Simulation summary

- Al2FeLaNi [P4/nmm, No. 129]: PBEsol (remark: another spin order may be lower) total magnetic moment 0.66 μB/formula unit
- Fe2Rh5Si [Pbam, No. 55]: optB88-vdW magnetic moment 8.96 μB/formula unit
- Ni(NO3)2 [Pa-3]: r²SCAN+U+rVV10 (remark: the magnetic order is undecided) total spin moment 2.00 μB per formula unit
- hexagonal Al2BaO4 [P63, No. 173]: r2SCAN net magnetic moment 0.00 μB per formula unit
- Cu8PdB8C31N32 [P1]: r2SCAN (remark: the magnetic order is undecided) net magnetic moment 2.00 μB per formula unit
- F4SrTl2 [P-3m1, No. 164]: r2SCAN total spin moment 0.00 μB/formula unit
- Hf2Bi [I4/mmm]: r²SCAN+rVV10 magnetic moment per formula unit 0.00 μB
- GeMn2SiTh [I4mm, No. 107]: r2SCAN magnetic moment 0.00 μB/formula unit